BaSI [C2/m]; r2SCAN+rVV10; bulk elastic modulus: 24 GPa
TiNbB₄ [Immm]; r2SCAN; Vzz(Ti): 2.31 ×10²¹ V/m²; Ti-site field-gradient asymmetry parameter: 0.18; Ti quadrupolar coupling magnitude: 13.8 MHz; highest pure quadrupole resonance frequency of titanium: 2.95 MHz; Vzz(Nb): 3.74 ×10²¹ V/m²; Nb-site field-gradient asymmetry parameter: 0.25
KLiHfCl6 [P-31c]; r2SCAN+rVV10; V/N: 27.1 Å³ per atom
W₄Fe₂Ge [P4/nmm]; r2SCAN (remark: the magnetic order is undecided); largest atomic magnetic moment: 2.81 μ_B; Js: 0.59 T; magnitude of the spin polarization at the Fermi level: 14 %; lowest energy among non-FM spin configurations, referenced to FM: 0.0 meV per magnetic atom
BaCu [P6₃/mmc]; r2SCAN; bulk elastic modulus: 18 GPa
amorphous Hf60Y34Si6 oxide; r2SCAN+rVV10 (remark: a learned potential made the glass); specific mass: 7.76 g/cm^3
ErCuAl [P6̄2m]; r2SCAN; V/N: 18.4 Å³ per atom
CdZnTe₂ [R3m]; r2SCAN and r2SCAN+rVV10; n (E ⊥ c): 2.778; refractive index for light polarized along the c axis: 2.792
Ba₅CaAu₃ [P2/m]; r2SCAN; mean atoms-in-molecules (AIM) basin volume for Ba: 43.3 Å3; mean atoms-in-molecules (AIM) basin volume for Ca: 29.3 Å3; mean atoms-in-molecules (AIM) basin volume for Au: 57.7 Å3
Sr3BiAlO6 [P21/c]; r2SCAN; E_f: -2.76 eV atom⁻¹
La₂Zn₃Ga [Fmmm]; r2SCAN; Vzz(Ga): 3.13 ×10²¹ V/m²; Ga-site field-gradient asymmetry parameter: 0.32; Ga quadrupolar coupling magnitude: 12.9 MHz; highest pure quadrupole resonance frequency of gallium: 6.58 MHz
BiGa₃(BO₃)₄ [R32]; r2SCAN; rms vibrational amplitude of bismuth in the c direction at 298 K: 0.079 angstrom; u_rms,⊥c(Bi, 298 K): 0.073 angstrom; rms vibrational amplitude of gallium in the c direction at 298 K: 0.065 angstrom; u_rms,⊥c(Ga, 298 K): 0.062 angstrom; rms vibrational amplitude of boron in the c direction at 298 K: 0.076 angstrom; u_rms,⊥c(B, 298 K): 0.063 angstrom
β-indium(II) selenide, holes; HSE06 with spin–orbit coupling; thermoelectric power at 300 K and a carrier density of 1e+18 cm⁻³: 426 μV/K; thermoelectric power at 300 K and a carrier density of 1e+19 cm⁻³: 234 μV/K; thermoelectric power at 300 K and a carrier density of 1e+20 cm⁻³: 81 μV/K
rock salt tantalum(IV) carbide, tantalum-vacancy-assisted migration of tantalum-site nickel; r2SCAN; migration barrier for 3D percolation: 3.71 eV; peak energy of the highest guest-atom jump: 0.42 eV
LuY4 [I4/m]; PET-OMAD-S (machine-learned potential); lowest zone-centre optic mode frequency (negative when imaginary): 79.48 cm^-1
Ca24PdSn3O32 [Pm-3m]; r2SCANh; magnetic moment per atom: 0.00 Bohr magnetons per atom